Computed values

r2SCAN meta-GGA predicts that the Mg-Ni-Be compound MgNi3Be2 (P6/mmm, hexagonal) has a volumetric mass density of 5.38 g/cc, a decomposition energy ΔE_d (compound minus competing phases) of 152 meV atom⁻¹, a cohesive energy of the solid of 4.08 eV per atom and a Fermi-level density of states of 0.39 per eV per atom.
r2SCAN with spin-orbit coupling predicts that tungsten selenide (WSe2) (R3m, rhombohedral) has a r2SCAN spin splitting at the valence band maximum of 0.000 meV, an α_R (VBM, r2SCAN) of 0.00 eV Å, a CBM spin splitting (r2SCAN) of 193 meV and a valence-band-edge valley splitting calculated with r²SCAN of 0.000 meV.
HSE06 hybrid DFT gives rocksalt CsH (Fm-3m, cubic) a computed minimum direct energy gap of 3.27 eV and a volumetric mass density of 3.41 g/cc. As measured, it has a band gap of 4.4 eV (at zero pressure) and a density of 3.42 g/cm³ (rock salt, direct determination).
r2SCAN meta-GGA gives NiH (Fm-3m) a magnetic moment of 0.00 μB per atom.
vdW-DF-cx predicts that KO3Br (R3m) (+1.2% biaxial strain in the (0001) plane) has an energy relative to the unstrained structure of 0.658 meV atom⁻¹ and a mean biaxial stress (tension positive) of 0.592 GPa.
r2SCAN meta-GGA gives lithium gallium hydride (LiGaH4) (C2221, orthorhombic) a volumetric mass density of 1.71 g/cc, a decomposition energy ΔE_d (compound minus competing phases) of 19 meV atom⁻¹ and a cohesive energy of the solid of 2.44 eV per atom.
r2SCAN meta-GGA predicts that lanthanum germanide (La3Ge) (Pm-3m, cubic) has a volumetric mass density of 6.96 g/cc, a decomposition energy ΔE_d (compound minus competing phases) of 121 meV atom⁻¹, a cohesive energy of the solid of 4.37 eV per atom and a Fermi-level density of states of 1.30 per eV per atom.
r2SCAN meta-GGA gives the (101) surface of BaNiGe (Pnma) (no spin) an electron work function of 1.87 eV.
r2SCAN+rVV10 gives TlTi2(PO4)3 (R-3c) a volumetric mass density of 4.13 g/cc, a decomposition energy ΔE_d (compound minus competing phases) of -18 meV atom⁻¹ and a cohesive energy of the solid of 5.86 eV per atom.
HSE06 hybrid DFT predicts that iron oxide (Fe2O3) (C2/c, monoclinic) has a volumetric mass density of 4.89 g/cc. Measurements on Fe2O3 (α, R-3c) find a density of 5.24 g/cm³ (mineral).
r2SCAN meta-GGA gives La2 O6 S1 (C2/c, monoclinic) a volumetric mass density of 5.44 g/cc and a cohesive energy of the solid of 6.05 eV per atom. Measurements on it find a density of 5.58 g/cm³ (X-ray density).
HSE06 hybrid DFT predicts that barium silver phosphide (BaAgP7) (P-1, triclinic) has a computed energy gap of 2.40 eV.
r2SCAN+U gives BaFeTeO6 (C2/c) a volumetric mass density of 5.15 g/cc and a decomposition energy ΔE_d (compound minus competing phases) of 14 meV atom⁻¹.
r2SCAN meta-GGA gives Sc2GaN3 (Immm) (remark: without LO-TO splitting) a top zone-centre optical mode of 608 cm^-1.
PBE+D3(BJ) predicts that 6H-SiC (P63mc) (-1.5% uniaxial strain along [0001]) has an average electron effective mass of 0.44 m_e. Measurements on unstrained SiC (6H, P63mc) find an electron mass of 0.61 m_e.
rev-vdW-DF2 gives orthorhombic BaBr2 (Pnma, orthorhombic) a volumetric mass density of 4.90 g/cc. As measured, BaBr2 (Pnma) has a density of 4.78 g/cm³ (298 K).